Simulation summary

MACE-MPA-0 (machine-learned potential) gives La2SbS [C2/m] a unit-cell volume (Z = 2) of 244.5 Å³ and a volume per atom of 30.56 Å³. GGA-PBE predicts that In6PAs2Sb3 [P3m1] has a cell volume of 389.2 Å³, a number of formula units Z of 1 and a volume per atom of 32.43 Å³. r²SCAN predicts that Sc16OsW15N48 [P1] has a unit cell volume (Z = 1) of 926.4 Å³. r²SCAN gives Ca2GeSiN4 [I-42m] a volume of the unit cell (16 atoms) of 209.4 Å³. GGA-PBE predicts that vanadium tin sulfide (VSnS4) [Imma] has a unit cell volume of 529.4 Å³ and a number of atoms in the cell of 24. GGA-PBEsol gives the Rh-Cu-Al-In compound Rh6Cu3AlIn2 [C2/m] a unit-cell volume of 333.8 Å³ and a number of atoms in the cell of 24. mBEEF gives lithium tin iodide (LiSn2I5) [C2] a unit cell volume of 672.0 Å³ and a number of atoms in the cell of 16. HISS+SOC gives the Mg-Zr-Cu-Ag compound MgZrCuAg [F-43m] a conventional cell volume (Z = 4) of 283.5 Å³. HSE predicts that KAgO2 [Cmcm] has a unit cell volume (Z = 4) of 308.5 Å³. r²SCAN gives magnesium copper arsenide (MgCuAs) [P63/mmc] a unit cell volume (Z = 2) of 101.6 Å³. HISS gives the Fe-Ir compound FeIr4 [I4/m] (remark: not the ground state) a volume of the unit cell (Z = 2) of 137.4 Å³ and a volume per atom of 13.74 Å³. HSE gives calcium manganese antimonide (CaMn2Sb2) [P21/m] (remark: doubtful) a unit cell volume of 263.9 Å³, a number of atoms in the cell of 10 and a volume per atom of 26.39 Å³.